According to r²SCAN+rVV10, holmium rhodium germanide (Ho₃Rh₂Ge₃) in Cmcm has an ωp,max of 3.89 eV and a ratio of the highest to the intermediate plasma energy ħω_p of 1.5.
According to r²SCAN+rVV10, Nb₂CAs MAX phase has an ωp,max of 5.82 eV and a ratio of the highest to the intermediate plasma energy ħω_p of 1.2.
At the r²SCAN+rVV10 level, Rb₃Tl₅ intermetallic in C2/c shows an ωp,max of 2.76 eV and a ratio of the highest to the intermediate plasma energy ħω_p of 2.5.
According to r²SCAN+rVV10, La₃Si₃Cl₂ in C2/m has an ωp,max of 2.84 eV and a ratio of the highest to the intermediate plasma energy ħω_p of 2.1.
According to r²SCAN+rVV10, yttrium rhodium silicide (YRh₄Si₂) in P4₂/mnm has an ωp,max of 5.66 eV and a ratio of the highest to the intermediate plasma energy ħω_p of 2.4.
According to r²SCAN+rVV10, thallium telluride (Tl₅Te₃) in I4/mcm has an ωp,max of 2.95 eV and a ratio of the highest to the intermediate plasma energy ħω_p of 1.6.
According to r²SCAN+rVV10, Nb2MoAsTe3 in P21/m has an ωp,max of 2.26 eV and a ratio of the highest to the intermediate plasma energy ħω_p of 1.3.
At the r²SCAN+rVV10 level, barium technetium arsenide (BaTc₃As₃) in P6₃/m shows an ωp,max of 3.76 eV and a ratio of the highest to the intermediate plasma energy ħω_p of 2.4.
According to r²SCAN+rVV10, sodium barium germanide (NaBaGe₂) in Pnma has an ωp,max of 3.13 eV and a ratio of the highest to the intermediate plasma energy ħω_p of 1.9.
At the r²SCAN+rVV10 level, potassium barium nickel phosphide (K₂BaNi₂P₂) in C2/m shows an ωp,max of 3.98 eV and a ratio of the highest to the intermediate plasma energy ħω_p of 3.9.